DFT results

1. La5Pt2 intermetallic (No. 15): DFT-r2SCAN cell volume 885.9 Å³, number of formula units Z 4
2. Cd3S2Se (No. 44): DFT-PBEsol conventional cell volume (Z = 2) 309.4 Å³
3. CoAg intermetallic (No. 187): RPBE volume of the conventional unit cell 30.65 Å³, number of formula units Z 1, volume per atom 15.33 Å³
4. Pb3Hg2SSe4 (R3m): PET-OMat-S (machine-learned potential) conventional cell volume (hexagonal axes) 819.8 Å³, number of atoms in the cell 30
5. magnesium lithium tin sulfide (MgLi2SnS4) (No. 121): PBEsol+D3(BJ) cell volume (16 atoms) 339.5 Å³
6. tantalum oxytrifluoride (No. 63): DFT-r2SCAN cell volume (Z = 4) 265.4 Å³
7. cesium magnesium hydride (Cs2MgH4) (No. 139): DFT-PBEsol volume of the conventional unit cell (14 atoms) 261.9 Å³, volume per atom 18.70 Å³
8. nickel zinc oxide (NiZn2O3) (No. 8): SevenNet-l3i5 (machine-learned potential) (remark: not the ground state) volume of the conventional unit cell 149.1 Å³, number of atoms in the cell 12
9. molybdenum mercury indium fluoride (MoHgInF6) (No. 149): DFT-PBEsol (remark: doubtful: two programs disagree under PBEsol) volume of the unit cell 187.8 Å³, number of atoms in the cell 9
10. wurtzite zinc sulfide: PET-MAD-S 1.6 (machine-learned potential) cell volume V (Z = 2) 78.43 Å³
11. Cd2CuP2O8 (No. 2): r²SCAN+D3(BJ)-ATM volume of the conventional unit cell (Z = 1) 162.5 Å³
12. strontium cobalt oxide (Sr12Co10O27) (No. 1): DFT-r2SCAN unit cell volume (49 atoms) 641.9 Å³, volume per atom 13.10 Å³
13. Mg5SiP2 (No. 12): r²SCAN+rVV10 cell volume V 1378 Å³, number of atoms in the cell 64
14. AlB5N5P (Cm): r²SCAN+rVV10 volume of the unit cell (Z = 2) 287.1 Å³
15. scandium(III) sulfide (No. 2): DFT-r2SCAN cell volume V (Z = 4) 429.8 Å³
16. zirconium tantalum carbide (Zr3Ta3C) (No. 227): DFT-PBEsol unit-cell volume 1992 Å³, number of atoms in the cell 112
17. Cs2GaH4I (No. 11): DFT-r2SCAN unit-cell volume 415.7 Å³, number of formula units Z 2
18. copper cobalt antimonide (Cu3CoSb2) (No. 99): MACE-MPA-0 (machine-learned potential) conventional cell volume (6 atoms) 93.36 Å³, volume per atom 15.56 Å³
19. MoNi2Pd5 intermetallic (No. 55): DFT-r2SCAN unit cell volume (16 atoms) 221.8 Å³
20. FrMoO3F (No. 100): r²SCAN+rVV10 volume of the conventional unit cell 408.2 Å³, number of formula units Z 4
21. zinc-blende GaN (F-43m): PET-OMat-S (machine-learned potential) volume of the unit cell 94.06 Å³, number of formula units Z 4, volume per atom 11.76 Å³
22. lithium monoboride (No. 194): DFT-r2SCAN volume of the conventional unit cell (4 atoms) 43.20 Å³
23. zirconium titanium tin silicide (ZrTi6Sn3Si) (No. 160): DFT-PBEsol cell volume V (hexagonal axes) 589.8 Å³, number of atoms in the cell 33
24. AgSc2AsSe2 (No. 119): DFT-HSE06 unit cell volume (12 atoms) 336.2 Å³